Simulation summary

| Formula | Space group | System | observed | Method | Remark | Result |
|---|---|---|---|---|---|---|
| ReNbS4 | #160 | - | - | PBEsol+DMFT | - | largest persistent d-electron local moment in the paramagnet 0.183 μ_B; max. instantaneous d moment 1.693 μ_B; quasiparticle mass enhancement 1.059 |
| C12H16N2O4 | #2 | - | - | r2SCAN+rVV10 | - | occupation n_2p per C atom 2.8; normalized first moment of the occupied C 2p projected density of states about the VBM -5.18 eV; occupation n_1s per H atom 0.7; normalized first moment of the occupied H 1s projected density of states about the VBM -5.47 eV; occupation n_2p per O atom 4.4; normalized first moment of the occupied O 2p projected density of states about the VBM -4.09 eV |
| amorphous SiCNH (atomic ratio Si:C:N:H = 16:48:22:14, ρ = 2.307 g/cm³) | - | - | - | r2SCAN+rVV10 | a learned potential made the glass | Cahill-Pohl minimum thermal conductivity at 300 K 1.6 W/mK; κ_min (Cahill-Pohl, high-T limit) 2.4 W/mK; longitudinal speed of sound 9.25 km/s; vT 5.31 km/s |
| Y5Ge13 | #67 | - | - | DFT (r2SCAN) | - | formation energy from the elements -0.51 eV atom⁻¹ |
| Rh2SeSCl2 | Cm | - | - | hybrid DFT (HSE06) | - | computed bandgap 1.99 eV |
| Ni3AgN | #221 | - | - | hybrid DFT (HSE06) | - | lowest zone-center optical phonon frequency (negative if imaginary) 149.2 cm-1 |
| ZrPt5Sb | P4/mmm | - | - | DFT (r2SCAN) | - | minimum platinum–antimony bond distance d_min 2.72 Å; first-neighbor distance r(Pt–Pt) 2.83 Å; minimum zirconium–platinum bond distance d_min 2.83 Å |
| Cd4SeS3 | Pmn21 | interstitial Se | - | hybrid DFT (HSE06) | - | E(+2/+1) - E_VBM 0.44 eV; E_CBM - E(+2/+1) 1.60 eV; E(+1/0) - E_VBM 0.63 eV; E_CBM - E(+1/0) 1.42 eV |
| C27H20Br2O3 | P1 | - | - | r2SCAN+rVV10 | - | elastic modulus c11 19.6 GPa; elastic modulus c12 11.4 GPa; elastic modulus c13 8.4 GPa; elastic modulus c22 17.6 GPa; elastic modulus c23 8.1 GPa; elastic modulus c33 19.4 GPa |
| VPd2Pt4 | #12 | - | - | DFT (r2SCAN) | - | ρλ along the worst axis 13.4 ×10⁻¹⁶ Ω m²; transport spin polarisation 20 % |
| SrW2Se6 | #12 | - | - | HSE06+BSE | - | median ħω of optical transitions 2.798 eV |
| amorphous zinc tin indium oxide (Sn/(Zn+Sn+In) = 0.18, In/(Zn+Sn+In) = 0.12) | - | - | - | r2SCAN+rVV10 | a learned potential made the glass | average Born effective charge of In 3.22 e; average Born effective charge of O -2.08 e; average Born effective charge of Sn 3.95 e; average Born effective charge of Zn 2.13 e |
| YAu/H-terminated diamond(111) metal-semiconductor junction | - | - | - | r2SCAN with HSE06 band edges | this method failed its lab check | n-SBH 3.96 eV; p-SBH 1.34 eV |
| CsNiAsO4 | #148 | - | - | hybrid DFT (HSE06) | - | computed Eg (direct) 4.77 eV |
| NiPd3 | #221 | - | - | DFT (r2SCAN) | - | net magnetization 0.42 T; electron spin polarisation at εF -71 % |
| FrAmS2 | #166 | - | - | r2SCAN+rVV10 | - | Im ε_inter at ħω = 3 eV 1.9; Im ε_inter at ħω = 5 eV 4.4 |
| HfCoB3 | #63 | - | - | rVV10 | - | density of states N(E) averaged over approximately EF ± 0.4 eV 0.248 states/eV per atom |
| Zn2HgAsI3 | #6 | - | - | DFT (r2SCAN) | - | unit-cell edge length a 7.160 Å; b-axis length 4.473 Å; cell length c 7.615 Å; calculated density 5.359 g/cm3; ⟨dNN⟩ 2.549 Å; β (conventional cell) 90.59 degrees |
| InP/In0.6875Al0.3125As0.6875P0.3125 heterojunction on InP(001) | - | - | - | HSE06+SOC | - | conduction band offset of In0.6875Al0.3125As0.6875P0.3125 with respect to InP 0.103 eV; valence band offset of InP with respect to In0.6875Al0.3125As0.6875P0.3125 -0.179 eV; computed band gap of InP 1.384 eV; computed band gap of In0.6875Al0.3125As0.6875P0.3125 1.308 eV |
| silver sulfide (Ag2S) | #19 | - | Ag2S (α, monoclinic, P21/c): Debye temperature 70 K | PET-OMAD-S (machine-learned potential) | - | G_VRH 17.66 GPa; E_Hill 49.74 GPa; Hill-averaged Poisson ratio 0.409; polycrystalline longitudinal elastic wave velocity vl 3.803 km/s; transverse wave speed cT in a polycrystalline solid 1.495 km/s; Debye temperature from elastic constants 194.8 K |
| Mn2GeTe4 | #115 | - | - | r2SCAN+rVV10 | - | formation energy from the elements -0.29 eV atom⁻¹ |
| PdAgZn2 | Fm-3m | (110) surface, 10.8 Å film | - | r2SCAN+D3(BJ) | - | WF 4.60 eV |
| K2MnTe2 | #72 | - | - | hybrid DFT (HSE06) | - | electronic part of the relative permittivity (εel) 4.24; optical index n 2.06; linear birefringence 0.171; optical reflectivity at photon energies below Eg 0.120; optical polarizability 22.0 Å³ per formula unit |
| Rb2SnP2 | #72 | - | - | r2SCAN+rVV10 | - | minimum tin–phosphorus bond distance d_min 2.54 Å; minimum rubidium–phosphorus bond distance d_min 3.45 Å |